CrPd5Cu2 (I4/mmm) / DFT-PBEsol (remark: not the ground state) / net magnetic moment per f.u.: 2.67 Bohr magnetons
Rb4AgNp3O12 (Im-3m) / DFT-r2SCAN / total spin moment: 0.00 μB/formula unit
CdTi2SnO6 (R-3) / DFT-r2SCAN / total magnetic moment: 0.00 μB/formula unit
Pb2RuCl8 (C2/m) / r2SCAN+rVV10 / net magnetic moment per f.u.: 0.00 Bohr magnetons
TaTi2N3 (P-6m2) / DFT-r2SCAN (remark: another spin order may be lower) / total magnetic moment: 1.86 μB per formula unit
Ni3Zn (P4/mmm) / DFT-PBEsol (remark: another spin order may be lower) / magnetic moment per formula unit: 0.99 μB
CaGeN (P-3m1) / DFT-r2SCAN / net magnetic moment: 0.00 μB per formula unit
FeSb (P63/mmc) / DFT-PBE (remark: doubtful; other calculations of this phase find no net moment) / magnetic moment per formula unit: 1.30 μB
LiV3O8 (P21/m) / DFT-r2SCAN / magnetic moment per formula unit: 0.00 μB
Zn2Ge2AsP3 (C2) / r2SCANh / M_tot: 0.00 μB per formula unit
Ca3SnTe4 (P4/mmm) / DFT-r2SCAN / net magnetic moment per f.u.: 0.00 Bohr magnetons
indium bismuthide (P4/nmm) / DFT (LDA) / M_tot: 0.00 μB per formula unit
WO2Cl2 (Pmc21) / r2SCAN+U+rVV10 / total spin moment: 0.00 μB per formula unit
BaSr2Ca (F-43m) / DFT-r2SCAN / total magnetic moment per formula unit: 0.00 μB
PdMo7Se16 (P1) / r2SCAN+rVV10 / total spin moment: 0.00 μB/formula unit
MgSnAsP (I212121) / DFT-r2SCAN / total magnetic moment: 0.00 μB per formula unit
Sr3CdIrO6 (R-3c) / DFT-r2SCAN / net magnetic moment per f.u.: 1.00 Bohr magnetons
LiFeAs (I-4m2) / DFT-r2SCAN / magnetic moment per formula unit: 0.00 μB
HgSbP (P3m1) / optB86b-vdW / magnetic moment: 0.00 μB per formula unit
LiSmO2 (P4/mmm) / DFT-r2SCAN (remark: 4f moments left out) / net moment per formula unit: 0.00 μB
K2MnO2 (Ibam) / DFT-r2SCAN / net moment: 0.00 μB/formula unit
La2BiTe (R-3m) / r2SCAN+rVV10 / total magnetic moment: 0.00 μB per formula unit
K3AgCl4 (R3m) / r2SCAN+rVV10 / magnetic moment: 0.00 μB per formula unit
Na3SnGe2P3 (Cm) / DFT-r2SCAN / M_tot: 0.00 μB per formula unit